DFT results

formula  symmetry  system  theory  remark  result  observed
Ag2CdSiS3Se  Cm  (010)-oriented surface, 3.9 Å film  WC  doubtful: it includes the strain energy of another functional's geometry  E_surf 0.44 J m⁻²  -
KSb2  C2/m  free carriers (electrons)  r²SCAN+SOC  The undoped crystal's own electrons and holes change the coefficient by 10 μV/K or more up to 10¹⁸ per cm³ at 600 K and up to 10¹⁹ at 900 K, and the second set's often at heavier doping and lower temperature too. Those values hang on the gap, and on giving electrons and holes the same relaxation time. r2SCAN usually makes a gap too narrow. HSE06 gives these bands a gap of 0.64 eV  thermoelectric power at 300 K and a carrier density of 1e+18 cm⁻³ -340 μV/K; thermoelectric power at 300 K and a carrier density of 1e+19 cm⁻³ -159 μV/K; thermoelectric power at 300 K and a carrier density of 1e+20 cm⁻³ -68 μV/K; thermoelectric power at 300 K and a carrier density of 1e+21 cm⁻³ -29 μV/K  -
lithium tetrafluoroaluminate  P2_1/c  (010)-oriented surface  r²SCAN+rVV10  -  E_surf 0.86 J m⁻²  -
Na2Cu(NO3)4  P2_1/c  -  r2SCAN meta-GGA  -  E_f -0.71 eV/atom  -
ferroelectric lithium tantalate  -  -  r²SCAN+D4  -  calculated minimum direct energy gap 4.40 eV  smallest direct gap 4.9 eV (298 K)
AgCuIn2Te4  I-4  -  r²SCAN+SOC  The undoped crystal's own electrons and holes change the coefficient by 10 μV/K or more up to 10¹⁸ per cm³ at 600 K and up to 10¹⁹ at 900 K, and the second set's often at heavier doping and lower temperature too. Those values, of which some even have their sign reversed, hang on the gap, and on giving electrons and holes the same relaxation time. r2SCAN usually makes a gap too narrow. HSE06 gives these bands a gap of 0.75 eV  thermoelectric power of the undoped crystal at 300 K with density-of-states scattering -464 μV/K; thermoelectric power of the undoped crystal at 600 K with density-of-states scattering -222 μV/K; thermoelectric power of the undoped crystal at 900 K with density-of-states scattering -150 μV/K  -
Sc2Ir6B  Fm-3m  -  r2SCAN meta-GGA  -  E_f -0.82 eV/atom  -
TlSbF4  P21/c  -  r2SCAN meta-GGA  -  average QTAIM atomic volume of Tl 29.6 Å3; average QTAIM atomic volume of Sb 17.9 Å3; average QTAIM atomic volume of F 14.8 Å3  -
Nb2VAu  P4/mmm  -  r2SCAN meta-GGA  -  C11 260 GPa; C12 146 GPa; C13 161 GPa; C33 216 GPa; C44 26.7 GPa; C66 46.0 GPa  -
CuCo3O4  I4/mcm  -  r²SCAN+U  -  V/N 9.7 Å3/atom  -
ScCoRhGa  F-43m  -  r2SCAN meta-GGA  -  volume dependence of the magnetic moment, ∂ln m/∂ln V 4.81; B 142 GPa  -
Zn4InGaO7  P6_3/mmc  (0001)-oriented surface, terminated by half a layer of GaO over O, from the bulk band edges  HSE06 hybrid DFT  -  surface electron affinity (EA) 4.34 eV  -
Mn3Co3Ga2  Pmmm  -  r2SCAN meta-GGA  -  net spin moment 1.92 μB per atom  -
MgIn6Ga  P4/mmm  -  r2SCAN meta-GGA  -  unscreened plasma frequency 7.86 eV; √⟨v_F²⟩ 12.8 ×10⁵ m/s; figure of merit ρ_0λ 10.7 ×10⁻¹⁶ Ω m²; lowest free-carrier plasma energy 7.63 eV; maximum plasma frequency 7.97 eV; ρλ product along the best axis 10.4 ×10⁻¹⁶ Ω m²  -
K3AgSe4  Immm  -  r²SCAN+rVV10  -  T_vis of a 10 nm film 92 %; hyperbolic window width 0.76 eV; mean interband ε″ (800–2500 nm) 1.2  -
antifluorite Ir2P (110)/tetragonal SnO2 (110)  -  -  r²SCAN+rVV10  -  shortest nearest-neighbour distance across the interface 1.74 Å; interface dipole -1.10 eV  -
CaCuF6  P-1  -  r2SCAN meta-GGA  -  bulk/shear modulus ratio 2.58; v_l 4.23 km/s; S-wave velocity V_S 2.14 km/s; v_m 2.40 km/s; θ_D 307 K; minimum phonon thermal conductivity 0.87 W/m-K  -
Ag2TaNbO6  R3  -  Meep, on r²SCAN with the gap of HSE06  -  wire-grid extinction ratio (ER) at λ = 193 nm 37.4 dB; wire-grid polarizer transmittance at 193 nm 25 %  -
Cu2Ag7  P-31m  at 6 GPa  HSE03  -  mean density of states in a window of roughly ±0.2 eV centred on E_F 0.207 states/eV per atom  -
C15H8Co2MoO8  P-1  -  r²SCAN+rVV10  -  electron occupation of the 2p subshell per carbon atom 2.5; mean energy of the filled carbon 2p states measured from the valence band edge -5.51 eV; electron occupation of the 2p subshell per oxygen atom 4.4; mean energy of the filled oxygen 2p states measured from the valence band edge -6.51 eV  -
MnP5O15  P2_1/m  -  HSE06 hybrid DFT  -  max. abs. magnetic moment per Mn atom (within atomic spheres) 2.55 μB; max. abs. magnetic moment per O atom (within atomic spheres) 0.39 μB  -
ZrAgInGa  Pmmm  -  r2SCAN meta-GGA  -  interband imaginary permittivity ε″ at 3 eV 14; interband imaginary permittivity ε″ at 5 eV 10  -
GaCr5Se8  C2/m  -  r2SCAN meta-GGA  -  net spin moment 1.07 μB per atom  -
LiTiO2  Fddd  -  HSE06 hybrid DFT  -  calculated minimum direct energy gap 1.21 eV  -